Computed values

Al2TeS2 [Imm2]
functional: r2SCAN+rVV10
unit cell volume: 245.5 Å³
number of atoms in the cell: 10
volume per atom: 24.55 Å³

Hg2P3Cl [C2/c]
functional: HSE06
unit cell volume: 536.6 Å³
number of atoms in the cell: 24
volume per atom: 22.36 Å³

trigonal ZnCdHgSe3 [P3m1]
functional: PET-OMat-S (machine-learned potential)
unit-cell volume: 168.2 Å³
number of atoms in the cell: 6

hexagonal VTaCB [P-6m2]
functional: LAK
cell volume (Z = 1): 51.48 Å³

Hf2Bi [I4/mmm]
functional: r2SCAN+rVV10
volume of the conventional unit cell: 275.2 Å³
number of atoms in the cell: 12

tetragonal RbLi2F3 [I4/mmm]
functional: LDA
unit cell volume: 135.1 Å³
number of atoms in the cell: 12

K2SnBr6 [P21]
functional: PBEsol
unit cell volume (Z = 2): 614.5 Å³
volume per atom: 34.14 Å³

rutile SnO2 [P42/mnm]
functional: PBEsol
volume of the unit cell (Z = 2): 73.29 Å³

orthorhombic CsSc(SeO3)2 [Pnma]
functional: rev-vdW-DF2
unit cell volume (40 atoms): 685.6 Å³

SnGe3S4Se2Te2 [Cm]
functional: rev-vdW-DF2
conventional cell volume: 571.7 Å³
number of atoms in the cell: 24
volume per atom: 23.82 Å³

orthorhombic CaHgSi [Cmcm]
functional: r2SCAN
unit cell volume: 279.0 Å³
number of atoms in the cell: 12

tetragonal CrTiF6 [P4/mmm]
functional: r2SCAN+U
volume of the unit cell: 117.0 Å³
number of formula units Z: 1

tetragonal lanthanum oxyiodide (LaOI) [P4/nmm]
functional: MACE-MPA-0+D3(BJ) (machine-learned potential)
unit cell volume: 152.1 Å³
number of formula units Z: 2
volume per atom: 25.35 Å³

cubic ZrTaNb2 [Fm-3m]
functional: LDA
unit cell volume: 286.3 Å³
number of atoms in the cell: 16

monoclinic ordered GeS0.8Te0.2 [C2/m]
functional: PBEsol
conventional cell volume (20 atoms): 408.1 Å³

trigonal tin(IV) selenate (Sn(SeO4)2) [P-3]
functional: r2SCAN
unit cell volume: 157.1 Å³
number of atoms in the cell: 11
volume per atom: 14.28 Å³

Ta7NbPb [Imm2]
functional: r2SCAN+rVV10
unit-cell volume (18 atoms): 333.5 Å³

NbW3Si3Ge [Pmm2]
functional: PET-MAD-S 1.6 (machine-learned potential)
unit cell volume (8 atoms): 120.2 Å³
volume per atom: 15.03 Å³

Cu2ZnSiSe2Te2 [Fmm2]
functional: HSEsol
unit cell volume (32 atoms): 745.1 Å³

orthorhombic Co7Cu3 [Amm2]
functional: PBEsol
cell volume: 212.7 Å³
number of atoms in the cell: 20

AuCu3-type YTl3 [Pm-3m]
functional: r2SCAN
unit cell volume: 105.9 Å³
number of formula units Z: 1

monoclinic Ba2Ni3F10 [C2/m]
functional: r2SCAN+U
unit cell volume (60 atoms): 801.6 Å³

tetragonal Al7PSb6 [I-4m2]
functional: r2SCAN
cell volume V (Z = 2): 784.9 Å³
volume per atom: 28.03 Å³

NaLiTaNbSe6 [R3]
functional: MACE-MPA-0+D3(BJ) (machine-learned potential)
unit cell volume (hexagonal axes): 676.6 Å³
number of atoms in the cell: 30